Computed values

crystal; space group; case; functional; result
RuAl0.5Hf0.5; Pm-3m, No. 221; randomly mixed alloy; r2SCAN; "mean nearest neighbour distances (Ru–Al) 2.67 Å; mean nearest neighbour distances (Ru–Hf) 2.72 Å"
Ca(V0.25Rh0.75)2O4; Pnma, No. 62; randomly mixed alloy; r2SCAN+U; "mean nearest neighbour distances (V–O) 2.03 Å; mean nearest neighbour distances (Rh–O) 2.06 Å"
Zr2Se0.75S0.25; Pnnm; random alloy; r2SCAN; "mean nearest neighbour distances (Zr–Se) 2.78 Å; mean nearest neighbour distances (Zr–S) 2.73 Å"
Co0.5Rh1.5MnGe; Fm-3m; random alloy; r2SCAN; "mean nearest neighbour distances (Co–Mn) 2.54 Å; mean nearest neighbour distances (Co–Ge) 2.55 Å; mean nearest neighbour distances (Rh–Mn) 2.60 Å; mean nearest neighbour distances (Rh–Ge) 2.60 Å"